Simulation summary

Sr<sub>2</sub>YGaS<sub>5</sub> (Cmc2<sub>1</sub>), (0 1 0) face, top layer S, then S | r²SCAN | E<sub>surf</sub>: 0.5 J/m2
NaCl-type yttrium arsenide, (1 0 0) face | r2SCAN+rVV10 | E<sub>surf</sub>: 0.9 J/m2
calcium gallate (CaGa<sub>2</sub>O<sub>4</sub>) (P2<sub>1</sub>/m), same cell size and shape as CaAl<sub>2</sub>O<sub>4</sub> | GGA-PBEsol | lowest zone-center optical phonon frequency (negative if imaginary): 142.0 cm⁻¹ | average ε<sub>∞</sub>: 3.861 | long-wavelength index of refraction (isotropic average): 1.965; vs observed: unstrained CaGa2O4 (phase not stated): refractive index 1.751 (at 589 nm, least principal value)
Ta<sub>2</sub>Co (I4/mcm) | r²SCAN | CIE 1976 lightness: 81 | a*: 1 | CIELAB b*: 2 | CIE 1976 a,b chroma: 2
YZn on an O-terminated diamond (001) substrate | r2SCAN with HSE06 band edges (remark: this method failed its lab check) | barrier height Φ<sub>Bn</sub>: 4.19 eV | barrier height Φ<sub>Bp</sub>: 1.11 eV
WAs<sub>6</sub>O<sub>12</sub> (R-3) | r²SCAN | net magnetization: 0.0 μ_B/atom
weberite calcium pyroantimonate, temperature: 300 | Boltzmann equation in PET-MAD, on a structure that the potential relaxed and DFT didn't | Tr(κ<sub>L</sub>)/3 at 300 K (BTE, ML interatomic potential): 4.82 W/mK | largest eigenvalue of the κ<sub>l</sub> tensor at 300 K (MLIP + BTE): 5.13 W/mK | Boltzmann-transport lattice thermal conductivity κ<sub>l</sub> along the poorest-conducting direction at 300 K from a machine-learned force field: 4.44 W/mK | ratio of largest to smallest principal lattice thermal conductivity at 300 K from the phonon Boltzmann equation with a machine-learnt potential: 1.16 | isotopically pure mean κ<sub>L</sub> at 300 K (MLIP, BTE): 4.84 W/mK | MLIP-BTE average phonon linewidth normalized by frequency at 300 K: 2.69 %
LaMnRhGe<sub>2</sub> (I-4m2) | r²SCAN | cell volume per atom: 19 A^3/atom
ScAl<sub>4</sub>N<sub>5</sub> (Immm) | LDA | reciprocal of the direction-averaged inverse hole effective mass: 0.507 m₀
BiRhTe (Pmn2<sub>1</sub>) | r²SCAN | product of resistivity and electron mean free path along the least favourable axis: 68.6 ×10⁻¹⁶ Ω m²
MgZrInAl (Pmmm) | r²SCAN | minimum magnesium–indium bond distance d<sub>min</sub>: 3.00 Å | minimum zirconium–aluminum bond distance d<sub>min</sub>: 3.00 Å
ScMo (Imma) | r²SCAN | shear modulus G: 54.7 GPa | modulus of elasticity: 140 GPa | Poisson's ratio: 0.28 | crystal density: 6.10 g cm⁻³ | modulus of hydrostatic compression: 107 GPa | elastic anisotropy (universal index): 0.14
W2(PO4)3 (P21/c) | r2SCAN+U shifted to the HSE06 gap | index of refraction for a-polarized light (589 nm): 1.92 | n<sub>b</sub>(589 nm): 1.95 | n(589 nm, E ⊥ ab): 2.00
CoNiB (Fmmm), double counting: fixed, bands: r2scan, kelvin: 600 | r2SCAN+DMFT at 600 K with a fixed double counting | smaller of the magnetic-ion shares of the valence and conduction band edge states in DMFT, taken as 0 when no gap exists or a wide band sets it: 0.00 %
NiPtF<sub>2</sub> (R-3m) | r2SCAN+U+rVV10 | J<sub>s</sub>: 0.51 T | spin polarization at the Fermi level: -62 %
YTeSe (Immm) | r2SCAN+rVV10 | formation energy from the elements: -1.7 eV atom⁻¹
ZrGe<sub>5</sub>N<sub>8</sub> (R-3m) | PET-MAD-S 1.6+D3(BJ) (machine-learned potential) | polycrystalline shear modulus in the Voigt-Reuss-Hill approximation: 146.4 GPa | aggregate Young's modulus Y (VRH): 360.9 GPa | elastic stiffness constant C<sub>11</sub>: 451.8 GPa | elastic stiffness constant C<sub>12</sub>: 130.0 GPa | elastic stiffness constant C<sub>13</sub>: 107.3 GPa | elastic stiffness constant C<sub>33</sub>: 430.2 GPa
Li4Zn3Ga (P-4m2) | r²SCAN | formation energy from the elements: -0.3 eV atom⁻¹
CrPa<sub>2</sub>O<sub>7</sub> (R-3m) | r²SCAN | electronic density of states N(E<sub>F</sub>) with SO coupling: 0.04 per eV per atom
TaMoN (P4/nmm) | r²SCAN | shear modulus G: 183 GPa | modulus of elasticity: 462 GPa | Poisson's ratio: 0.26 | crystal density: 13.1 g cm⁻³ | modulus of hydrostatic compression: 323 GPa | elastic anisotropy (universal index): 0.20
barium triselenide (BaSe<sub>3</sub>) (P-42<sub>1</sub>m), electron transport | r2SCAN + SOC | thermopower at 300 K for a doping level of 1e+18 cm⁻³: -479 uV/K | thermopower at 300 K for a doping level of 1e+19 cm⁻³: -285 uV/K | thermopower at 300 K for a doping level of 1e+20 cm⁻³: -123 uV/K | thermopower at 300 K for a doping level of 1e+21 cm⁻³: -67 uV/K
ScZr<sub>2</sub>TiCo<sub>2</sub> (Ibam) | r²SCAN | CIE 1976 lightness: 78 | a*: 1 | CIELAB b*: 1 | CIE 1976 a,b chroma: 1
MnFeGe (Pnma) | r2SCAN + SOC | MAE density: 0.72 MJ/m³ | magnetocrystalline anisotropy (MCA): 0.089 meV per magnetic atom | magnetocrystalline anisotropy field μ₀H_A: 1.1 T | dimensionless magnetic hardness (κ): 0.60 | theoretical maximum energy product: 496 kJ/m³ | spin-only saturation magnetization μ₀M_s: 1.58 T
La<sub>2</sub>Zn<sub>5</sub>Pb (Cmcm) | r²SCAN | shear modulus G: 42 GPa | modulus of elasticity: 104 GPa
AcZrAsO<sub>2</sub> (Cmcm) | r²SCAN | calculated VBM–CBM gap: 0.0 eV
TeO3 (R-3c) | r2SCAN for the defects, against the other code's G0W0 band edges | p-type doping limit above the G0W0 VBM: 1.33 eV | depth of the n-type pinning level below the G₀W₀ quasiparticle CBM: -1.92 eV
Ca2YRh (Amm2) | r2SCAN+rVV10 | Ca 3d contribution to N(E<sub>F</sub>) in states per eV per Ca atom: 0.45 | Y 4d contribution to N(E<sub>F</sub>) in states per eV per Y atom: 0.58 | Rh 4d contribution to N(E<sub>F</sub>) in states per eV per Rh atom: 0.19
C<sub>5</sub>H<sub>4</sub>OS<sub>3</sub> (P2<sub>1</sub>/c) | r2SCAN+rVV10 | average electron effective mass: 6.80 m₀
Cs<sub>2</sub>Hg<sub>3</sub>Ge<sub>2</sub>S<sub>8</sub> (P-1) | r2SCAN and r2SCAN+rVV10 | static k value: 11
Y4Mg3Rh (P4/mmm) | r²SCAN | net magnetization: 0.0 μ_B/atom
face-centered cubic rhodium | r²SCAN (remark: doubtful: the average over energy may be far from the value at the Fermi level itself, and can even change the other way) | electronic density of states near the Fermi level (within about 0.4 eV): 1.370 states/eV per atom
Li<sub>2</sub>ReBr<sub>2</sub>Cl<sub>4</sub> (P-1) | rVV10 (remark: not the ground state) | calculated VBM–CBM gap: 0.8 eV